1. La4CoCd in #216: r2SCAN meta-GGA energy above the convex hull 5 meV atom⁻¹, atomisation energy per atom 3.74 eV atom⁻¹, DOS at EF 0.79 per eV per atom, band-structure Sommerfeld coefficient γ_band 11.22 mJ/(mol K²), mass density 6.94 g/cm3
2. Fe2Al in #62: r2SCAN meta-GGA energy above the convex hull 36 meV atom⁻¹, atomisation energy per atom 4.50 eV atom⁻¹, DOS at EF 0.49 per eV per atom, band-structure Sommerfeld coefficient γ_band 3.48 mJ/(mol K²), mass density 6.18 g/cm3
3. Cu6ZnGa2 in #12: r2SCAN meta-GGA energy above the convex hull 28 meV atom⁻¹, atomisation energy per atom 3.48 eV atom⁻¹, DOS at EF 0.26 per eV per atom, band-structure Sommerfeld coefficient γ_band 5.58 mJ/(mol K²), mass density 8.76 g/cm3
4. ScZr in Pmmn: r2SCAN meta-GGA energy above the convex hull 20 meV atom⁻¹, atomisation energy per atom 4.85 eV atom⁻¹, DOS at EF 1.35 per eV per atom, band-structure Sommerfeld coefficient γ_band 6.34 mJ/(mol K²), mass density 4.72 g/cm3
5. Sc2Ni6B in #225: r2SCAN meta-GGA energy above the convex hull 0.0 meV atom⁻¹, atomisation energy per atom 5.17 eV atom⁻¹, DOS at EF 0.53 per eV per atom, band-structure Sommerfeld coefficient γ_band 11.25 mJ/(mol K²), mass density 7.10 g/cm3
6. Ni2Pt6Ge in #12: r2SCAN meta-GGA energy above the convex hull 53 meV atom⁻¹, atomisation energy per atom 5.42 eV atom⁻¹, DOS at EF 0.73 per eV per atom, band-structure Sommerfeld coefficient γ_band 15.48 mJ/(mol K²), mass density 17.49 g/cm3, SOC-corrected formation energy -0.154 eV atom⁻¹
7. CuAgZn2 in P4/mmm: r2SCAN meta-GGA energy above the convex hull 24 meV atom⁻¹, atomisation energy per atom 2.50 eV atom⁻¹, DOS at EF 0.22 per eV per atom, band-structure Sommerfeld coefficient γ_band 2.08 mJ/(mol K²), mass density 8.98 g/cm3
8. Au4BiSb in #216: r2SCAN meta-GGA energy above the convex hull 103 meV atom⁻¹, atomisation energy per atom 3.00 eV atom⁻¹, DOS at EF 0.23 per eV per atom, band-structure Sommerfeld coefficient γ_band 3.30 mJ/(mol K²), mass density 14.6 g/cm3, SOC-corrected formation energy 0.109 eV atom⁻¹
9. Sc3MoRu4 in #123: r2SCAN meta-GGA energy above the convex hull 60 meV atom⁻¹, atomisation energy per atom 5.81 eV atom⁻¹, DOS at EF 0.41 per eV per atom, band-structure Sommerfeld coefficient γ_band 7.76 mJ/(mol K²), mass density 8.31 g/cm3
10. Cs2MnI5 in #123: r2SCAN+U+rVV10 energy above the convex hull 75 meV atom⁻¹, DOS at EF 0.34 per eV per atom, band-structure Sommerfeld coefficient γ_band 6.40 mJ/(mol K²), mass density 4.37 g/cm3, SOC-corrected formation energy -1.168 eV atom⁻¹
11. Hf2PdZn3 in P6/mmm: r2SCAN meta-GGA energy above the convex hull 51 meV atom⁻¹, atomisation energy per atom 3.92 eV atom⁻¹, DOS at EF 0.64 per eV per atom, band-structure Sommerfeld coefficient γ_band 9.06 mJ/(mol K²), mass density 10.98 g/cm3, SOC-corrected formation energy -0.384 eV atom⁻¹
12. NiRhZnSn in #216: r2SCAN meta-GGA energy above the convex hull 95 meV atom⁻¹, atomisation energy per atom 4.00 eV atom⁻¹, DOS at EF 0.60 per eV per atom, band-structure Sommerfeld coefficient γ_band 5.72 mJ/(mol K²), mass density 10.01 g/cm3, SOC-corrected formation energy -0.290 eV atom⁻¹
13. MgZr2Cu6 in #191: r2SCAN meta-GGA energy above the convex hull 109 meV atom⁻¹, atomisation energy per atom 4.12 eV atom⁻¹, DOS at EF 0.55 per eV per atom, band-structure Sommerfeld coefficient γ_band 11.61 mJ/(mol K²), mass density 7.29 g/cm3
14. RhHg2 in #123: r2SCAN meta-GGA energy above the convex hull 9 meV atom⁻¹, atomisation energy per atom 2.18 eV atom⁻¹, DOS at EF 0.31 per eV per atom, band-structure Sommerfeld coefficient γ_band 2.16 mJ/(mol K²), mass density 13.14 g/cm3, SOC-corrected formation energy -0.092 eV atom⁻¹; vs measured: formation enthalpy -13.6 kcal/mol (vapour pressure)
15. CdIn2SnAs4 in #121: r2SCAN+rVV10 energy above the convex hull 1 meV atom⁻¹, atomisation energy per atom 3.06 eV atom⁻¹, DOS at EF 0.001 per eV per atom, band-structure Sommerfeld coefficient γ_band 0.016 mJ/(mol K²), mass density 5.63 g/cm3, SOC-corrected formation energy -0.270 eV atom⁻¹
16. ZrTi2CuN in #123: r2SCAN meta-GGA energy above the convex hull 91 meV atom⁻¹, atomisation energy per atom 5.60 eV atom⁻¹, DOS at EF 0.50 per eV per atom, band-structure Sommerfeld coefficient γ_band 5.90 mJ/(mol K²), mass density 5.99 g/cm3